Computed values

monoclinic Zr2CrS4 (space group C2/m); PBEsol; current weighted mean free path at 300 K 2.6 nm; size of the currents spin polarisation 0.0 %